Computed values

CrAl3 (space group Pm-3m) was studied in DFT (r2SCAN), where its total magnetic moment equals 2.91 μB per formula unit.
MoTe2 (space group R3m) was studied in HSE06+D3, where its net moment per formula unit equals 0.00 μB.
Ba(N3)F (space group P4/nmm) was studied in DFT (r2SCAN), where its net moment per formula unit equals 0.00 μB.
CeTaO4 (space group P2/c) was studied in DFT-PBE, where its magnetic moment per formula unit equals 0.00 μB.
Within DFT (r2SCAN), scheelite-type NaGdW2O8 (space group I-4) (remark: the magnetic order is undecided) is found to have a magnetic moment of 7.00 μB/formula unit.
GaAlP2 (space group Cm) was studied in DFT (r2SCAN), where its magnetic moment equals 0.00 μB/formula unit.
Within DFT (r2SCAN), Th7ZrN8H8 (space group F-43m) is found to have a magnetic moment of 0.00 μB/formula unit.
H8Mn3P2O12 (space group P21/c) was studied in hybrid DFT (HSE06) (remark: not the ground state), where its net magnetic moment equals 15.0 μB per formula unit.
Mg2HfZr2 (space group R-3m) was studied in DFT (r2SCAN), where its magnetic moment equals 0.00 μB per formula unit.
Ba3SrO4 (space group R3m) was studied in hybrid DFT (HSE06), where its net moment equals 0.00 μB/formula unit.
Within DFT (r2SCAN), CrSi2P4 (space group R3m) is found to have a total magnetic moment of 0.00 μB per formula unit.
Within DFT (r2SCAN), RbOCN (space group R3m) is found to have a total magnetization per formula unit of 0.00 μ_B.
Within hybrid DFT (HSE06), Ba3Lu4O9 (space group R32) is found to have a magnetic moment per formula unit of 0.00 μB.
NaCu3Pd4O12 (space group Im-3) was studied in DFT (r2SCAN), where its total magnetic moment equals 0.00 μB per formula unit.
Within hybrid DFT (HSE06), FePtF6 (space group P-31c) (remark: another spin order may be lower) is found to have a total spin moment per formula unit of 4.0 μB.
URuGa (space group P-62m) was studied in mBEEF, where its magnetic moment per formula unit equals 1.90 μB.
Within r²SCAN+U, Na2RaU2O7 (space group I4/mmm) is found to have a magnetic moment per formula unit of 0.00 μB.
Within DFT (r2SCAN), Np2ONS (space group P3m1) is found to have a total magnetic moment of 7.0 μB/formula unit.
Within DFT (r2SCAN), Na5AuO3 (space group Cccm) is found to have a magnetic moment of 0.00 μB per formula unit.
Within r²SCANh, pyrite-type MnTe2 (remark: in its own antiferromagnetic order) is found to have a net magnetic moment of 0.00 μB per formula unit.
Within r²SCAN+U, La3Mg4Sb5O21 (space group C2) is found to have a total magnetic moment per formula unit of 0.00 μB.
Fe7InCN (space group P4/nmm) was studied in SCAN+rVV10 (remark: another spin order may be lower), where its net moment per formula unit equals 16.6 μB.
K2MnBr6 (space group P21/c) was studied in r²SCAN+U+rVV10, where its total magnetic moment equals 3.00 μB per formula unit.
Within DFT (r2SCAN), CsKSn2 (space group P42/n) is found to have a magnetic moment per formula unit of 0.00 μB.
Within DFT (r2SCAN), Zr3FeRh2 (space group P4/mmm) is found to have a net moment per formula unit of 1.09 μB.
AlHfF7 (space group Cmme) was studied in DFT (r2SCAN), where its magnetic moment equals 0.00 μB/formula unit.
Within DFT (r2SCAN), In2SiTe5 (space group Imm2) is found to have a magnetic moment of 0.00 μB/formula unit.
Within HSEsol, Sn3GeO5 (space group P21) is found to have a net magnetic moment of 0.00 μB/formula unit.
ScIr2 (space group P63/mmc) was studied in DFT (r2SCAN), where its total magnetization per formula unit equals 0.00 μ_B.
Cs2CoF4 (space group I4/mmm) was studied in DFT (r2SCAN), where its magnetic moment equals 0.00 μB per formula unit.
Within DFT (r2SCAN), Fe3Ni2 (space group P4/mmm) is found to have a total spin moment per formula unit of 9.8 μB.
CrGeF4 (space group C2/c) was studied in hybrid DFT (HSE06) (remark: not the ground state), where its total spin moment equals 4.00 μB/formula unit.